r2SCAN shifted to the HSE06 gap run on ZnKP [P63/mmc] finished: ordinary index no at 589 nm (E ⊥ c) = 3.26, refractive index n in the crystallographic c direction at λ = 589 nm = 2.30